Calculated properties

## IrBi12Y3O24 (space group R-3)
r2SCAN results
energy of formation: -1.64 eV/atom

## BaCaB12 (space group Fm-3m)
r2SCAN results
energy of formation: -0.48 eV/atom

## SnNb2O5 (space group P21/c)
r2SCAN+rVV10 results
energy of formation: -2.51 eV/atom

## CdAg2Cs3F9 (space group P-3m1)
r2SCAN results
energy of formation: -2.28 eV/atom